DFT results

We ran HSE06 hybrid DFT on ordered Hf$_{0.5}$Zr$_{1.5}$Pd (P4mm) (at 4 gigapascals) and found that its lowest optical phonon at the zone centre (negative if imaginary) is 69.79 cm⁻¹. When PdGeSeS$_2$ (C2/m) is calculated with r²SCAN+rVV10, the formation energy is -0.40 eV per atom. When Zr$_2$Ir$_2$Ge (C2/c) is calculated with r2SCAN meta-GGA, the electrons per atom (filled shells, Ge 4p) is 3.0 and the band centre from the Fermi level (filled shells, Ge 4p) is -3.92 eV. When Sn$_3$Pb$_3$STe$_5$ (Cm) is calculated with PET-OMAD-S (machine-learned potential), the bulk modulus is 41 GPa. When Au$_2$F$_5$ (P$\bar{1}$) is calculated with r2SCAN meta-GGA, the energy above hull is 21 meV/atom, the cohesive energy is 2.70 eV/atom, the density is 7.64 g/cm³ and the formation energy with spin-orbit coupling is -1.110 eV/atom. When Sr$_3$Al$_2$As$_4$ (C2/c) (calculated at 300 K) is calculated with r²SCAN+rVV10, the frequency below which heat is carried (50%) is 39 cm-1 and the frequency below which heat is carried (90%) is 123 cm-1. We ran r²SCAN with HSE06 band edges on the O self-interstitial in 2H-copper aluminum oxide (P6$_3$/mmc) (remark: further charges may be stable) and found that its emission width at 300 K (hole capture at charge -1) is 0.44 eV. We ran r2SCAN meta-GGA on Ba$_3$B$_6$O$_{11}$F$_2$ (P2$_1$) and found that its largest Pockels coefficient is 1.34 pm/V, its largest n3r is 6.30 pm/V and its largest n3r over the permittivity along the field is 0.79 pm/V. When Y$_6$Cu$_5$Ag (Cmmm) is calculated with r2SCAN meta-GGA, the elastic constant (C44) is 36.5 GPa, the elastic constant (C55) is 36.6 GPa and the elastic constant (C66) is 34.7 GPa. When holes in Na3Ir(NO2)6 (R-3m) is calculated with r²SCAN + SOC, the Seebeck coefficient at 300 K (doping 1e+18 per cm³) is 716 μV/K, the Seebeck coefficient at 300 K (doping 1e+19 per cm³) is 519 μV/K, the Seebeck coefficient at 300 K (doping 1e+20 per cm³) is 325 μV/K and the Seebeck coefficient at 300 K (doping 1e+21 per cm³) is 145 μV/K. We ran HSE06 hybrid DFT on KVHBP$_2$O$_9$ (P$\bar{1}$) and found that its sizes of the largest moments within atomic spheres (V) is 1.55 μB. We ran r²SCAN + SOC on Y$_2$MgGe$_2$ (P4/mbm) (remark: The undoped crystal's own electrons and holes change the coefficient by 10 μV/K or more up to 10²¹ per cm³ at 300 K, up to 10²¹ at 600 K and up to 10²¹ at 900 K, and the second set's often at heavier doping and lower temperature too. Those values hang on the overlap, and on giving electrons and holes the same relaxation time. r2SCAN can close a real gap. HSE06 gives these bands no gap) and found that its undoped Seebeck coefficient (a, 300 K) is 8 μV/K, its undoped Seebeck coefficient (a, 600 K) is 15 μV/K, its undoped Seebeck coefficient (a, 900 K) is 23 μV/K, its undoped Seebeck coefficient (c, 300 K) is -3 μV/K, its undoped Seebeck coefficient (c, 600 K) is -7 μV/K and its undoped Seebeck coefficient (c, 900 K) is -10 μV/K. When CrCu$_7$ (Fm$\bar{3}$m) is calculated with r2SCAN meta-GGA, the field gradient Vzz (Cr) is 0.00 ×10²¹ V/m². We ran the study of a defect in DD-RSH-CAM (with r²SCAN+rVV10's lattice and size correction) on H at an interstitial site in RbTl$_3$Cl$_2$F$_2$ (R$\bar{3}$m) and found that its interstitial hydrogen's donor level below the conduction-band bottom, by DD-RSH-CAM is 0.61 eV, its defect's acceptor level by DD-RSH-CAM, above the valence-band top is 3.51 eV, its defect's deepest level by DD-RSH-CAM, from the nearer band edge is 0.61 eV and its formation energy of interstitial H⁺ at the valence-band top, from H2 gas, by DD-RSH-CAM is -2.28 eV. When NaLiSr2Br6 (R3) is calculated with r²SCAN+rVV10, the calculated least direct gap is 5.15 eV. When K2NaSb (P63/mmc) is calculated with r²SCAN+rVV10 shifted to the HSE06 gap, the calculated onset above band gap is 0.18 eV, the onset of direct absorption at 10 per μm is 2.08 eV, the direct absorption at 589 nm is 12 per μm and the efficiency of an ideal solar cell 0.5 μm thick by direct absorption is 26.4 %.